DFT results

Formula & Symmetry & Case & experiment & Theory & Remark & Result \\
\hline
Ba2 S3 Zn1 & Pnma & - & - & r2SCAN+rVV10 & - & net magnetization 0.00 μB/atom \\
Ba2 Bi1 Co1 O6 & I4/mmm & Ba 3d core level, reference: barium, in space group 229 & - & r²SCAN & - & binding energy with respect to the top of the valence band 778.38 eV; core-level binding energy shift -2.12 eV; initial-state term of the binding energy shift ΔE$_{B}$ -3.67 eV; final-state relaxation component of ΔBE 1.55 eV \\
In1 Mg1 Sc1 Se3 & Cmcm & - & - & r2SCAN and r2SCAN+rVV10 & has imaginary modes & electronic dielectric constant 8.50; real part of the refractive index 2.92; optical birefringence 0.034; reflectance R (hν < E$_{g}$) 0.239; electronic part of the polarisability (α$_{el}$) 25.6 Å³ per formula unit; wavenumber of the highest-lying longitudinal polar phonon 380 cm⁻¹ \\
Mg3 Ni2 Sn1 & Fd-3m & - & - & r²SCAN & - & modulus of rigidity (G) 43.6 GPa; elastic modulus 112 GPa; Poisson's ratio ν 0.28; mass per unit volume 5.05 g cm⁻³; B 85.0 GPa; Ranganathan–Ostoja-Starzewski anisotropy index 0.19 \\
Nb9O21(PO4) & I-4 & electrons & - & r2SCAN+SOC & - & thermopower S with 1e+18 carriers/cm³ at 900 K -762 μV/K; thermopower S with 1e+19 carriers/cm³ at 900 K -564 μV/K; thermopower S with 1e+20 carriers/cm³ at 900 K -366 μV/K; thermopower S with 1e+21 carriers/cm³ at 900 K -172 μV/K \\
Co1 Fe5 Mn1 Ni1 & Immm & - & - & PBEsol+DMFT & - & maximum PM-phase persistent d-shell moment 2.194 μB; largest instantaneous d-shell moment m$_{inst}$ 2.841 μB \\
Cu1 La1 S1 Sr1 Te2 & Cmcm & - & - & r²SCAN & - & mass per unit volume 5.607 g cm⁻³; ⟨d$_{NN}$⟩ 2.720 Å; lattice constant a 4.334 Å; b 14.38 Å; lattice constant c 10.98 Å; mean interatomic distance between copper and its 4 nearest neighbouring atoms 2.581 Å \\
interface between palladium(001) and gallium phosphate (01−12) & - & - & - & r2SCAN+rVV10 & this method failed a lab check: a work of adhesion's change between two substrates & separation work 0.92 J/m²; effective work of adhesion min(W$_{sep}$, 2γ_metal) 0.92 J/m²; Young–Dupré contact angle 124 degrees \\
orthorhombic ruthenium sesquisilicide & - & Ga$_{\mathrm{Si}}$, 8d site (0.13, 0.4, 0.4), growth conditions most favorable to the defect & - & r2SCAN with HSE06 band edges & - & formation energy with the Fermi level at midgap 0.15 eV \\
Hg2 Mg1 S3 & Imm2 & S$_{\mathrm{Hg}}$ & - & r2SCAN+rVV10 with HSE06 band edges & further charges may be stable & (2+/+) CTL above the VBM 0.31 eV; (2+/+) CTL below the CBM 1.23 eV; (+/0) CTL above the VBM 0.75 eV; (+/0) CTL below the CBM 0.79 eV \\
Co5 Mo1 Si4 & P4/mmm & - & - & r²SCAN & doubtful & Hill-averaged shear modulus G$_{H}$ 91.62 GPa; Young's modulus (Voigt–Reuss–Hill average) 244.0 GPa; elastic constant C$_{11}$ 350.6 GPa; elastic constant C$_{12}$ 172.2 GPa; elastic constant C$_{13}$ 195.9 GPa; elastic constant C$_{33}$ 345.1 GPa \\
La2ZnPdO6 & P21/c & electrons & - & HSE06+SOC & - & thermopower S with 1e+18 carriers/cm³ at 600 K -692 μV/K; thermopower S with 1e+19 carriers/cm³ at 600 K -494 μV/K; thermopower S with 1e+20 carriers/cm³ at 600 K -298 μV/K; thermopower S with 1e+21 carriers/cm³ at 600 K -122 μV/K \\
Nb5 Ni1 Ru6 & Immm & - & - & r²SCAN & - & electric field gradient (EFG) V$_{zz}$ at nickel nuclei 3.54 ×10²¹ V/m²; electric field gradient asymmetry η at the nickel nucleus 0.28; absolute value of the nuclear quadrupole coupling constant of nickel 13.9 MHz; highest nuclear quadrupole resonance frequency of nickel 7.03 MHz \\
Si & Pbam & - & Si (diamond, Fd-3m): cohesive energy 4.55 eV per atom; Si (phase not stated): density 2.33 g/cm³ (77 K) & r²SCAN & - & E$_{hull}$ 75 meV/atom; cohesive energy (E$_{coh}$) 4.59 eV/atom; mass per unit volume 2.23 g cm⁻³ \\
La1 O4 Sr1 V1 & Fmm2 & - & - & HSE06 & doubtful: the cells may be in different spin or electronic states, so their differences needn't come from the stated change & calculated E$_{gap}$ 0.86 eV \\
NiVO4 & C2/m & - & - & r2SCAN+U & - & average on-site harmonic force constant for nickel 355 N/m; average on-site harmonic force constant for vanadium 558 N/m; average on-site harmonic force constant for oxygen 237 N/m \\